DFT results

We ran r2SCAN on CaNi4Ga2 (space group P42/mnm, #136) and found that its volume is 14.0 Å³/atom.
We ran r2SCAN+U+rVV10 on CuFeBr4 (space group I-4, #82) and found that its volume is 27.8 Å³/atom.
We ran vdW-DF2 on BaCdOPo (space group P63mc) (+2.25% biaxial strain in the (10-10) plane) and found that its volume is 33.5 Å³/atom.
When CeTaSbO (space group P4/nmm, #129) is calculated with PBEsol, the volume is 19.4 Å³/atom.